First-principles data

[r2SCAN+U] BaCo₂(PO₄)₂ (space group P-3, trigonal): magnetic moment per atom = 0.00 μB/atom